Simulation summary

Ba5In2Sb in I4/mcm
functional: DFT-r2SCAN
site-projected magnetic moment of In: 0.08 μ_B

Ba2AlRuO6 in Fm-3m
functional: DFT-r2SCAN
single-crystal elastic constant C11: 269 GPa
single-crystal elastic constant C12: 127 GPa
single-crystal elastic constant C44: 134 GPa

CuInTeS in I2_12_12_1, electron transport
functional: HSE06 + SOC
Seebeck coefficient at 600 K and a carrier concentration of 1e+18 cm⁻³: -313 μV K⁻¹
Seebeck coefficient at 600 K and a carrier concentration of 1e+19 cm⁻³: -144 μV K⁻¹
Seebeck coefficient at 600 K and a carrier concentration of 1e+20 cm⁻³: -55 μV K⁻¹

In7NP6 in R3m
functional: SevenNet-l3i5 (machine-learned potential)
frequency of the lowest Γ-point optical mode (negative values denote imaginary frequencies): 32.83 cm⁻¹

Y8As3Se4 in C2/m
functional: r²SCAN+rVV10
occupied Se 4p band center relative to the Fermi level: -5.02 eV

Na2BaThF8 in C2
functional: DFT-r2SCAN
E_f: -3.9 eV atom⁻¹

Be2Sn2As3P in C2
functional: PBEsol, with the gap widened to HSE06's
optical dielectric constant ε∞ with the gap opened to match HSE06: 10.9
static dielectric constant with the band gap corrected to the HSE06 value: 12.8

FeCo4Pt3 in Immm
functional: DFT-r2SCAN
single-crystal elastic constant C11: 301 GPa
single-crystal elastic constant C12: 174 GPa
single-crystal elastic constant C13: 190 GPa
single-crystal elastic constant C22: 305 GPa
single-crystal elastic constant C23: 181 GPa
single-crystal elastic constant C33: 305 GPa

ordered Hf0.25Zr0.75O2 in P1, manganese on the hafnium site
functional: r²SCAN with HSE06 band edges
no. of unpaired electrons for defect charge +3: 0.00
no. of unpaired electrons for defect charge +2: 1
no. of unpaired electrons for defect charge +1: 2
no. of unpaired electrons for defect charge 0: 3
no. of unpaired electrons for defect charge -1: 4
no. of unpaired electrons for defect charge -2: 5

Sc3ZrS4 in P2/c
functional: DFT-r2SCAN
density of states at the Fermi level: 0.51 per eV per atom

Rb2AgAlAs2 in Ibam
functional: r²SCAN+rVV10
distance between the nearest aluminum and arsenic atoms: 2.52 Å
distance between the nearest silver and arsenic atoms: 2.82 Å
distance between the nearest rubidium and arsenic atoms: 3.41 Å

SrAuCuSi2 in I-4m2, -0.8% uniaxial strain parallel to [001]
functional: PET-OMAD-S (machine-learned potential)
average volume per atom: 18 A^3/atom

Ce3Ni2Sn7 in Cmmm
functional: DFT-r2SCAN
width of the hyperbolic region: 0.00 eV
average interband ε₂ between 800 and 2500 nm: 43

MgPtO3 in R3c, (11-20) surface plane, 5.2 Å thin film
functional: DFT-PBEsol
surface energy σ: 1.8 J m-2

RhZr6Br15 in Im-3m
functional: DFT-HSE06
calculated bandgap: 1.6 eV

MgCd6S7 in R3m, biaxially strained by -0.75% in the (0001) plane
functional: DFT-r2SCAN
orientationally averaged effective hole mass (harmonic average): 0.488 m₀
E(ε) − E(0): 1.012 meV per atom
average of the two in-plane principal stresses (tension taken as positive): -0.733 GPa